Crystal & Symmetry & Functional & Remark & Mean electron mass [m_e] \\
\hline
BT2 (BaTi$_{2}$O$_{5}$) & Pmmn, #59 & BEEF-vdW & doubtful & 1.67 \\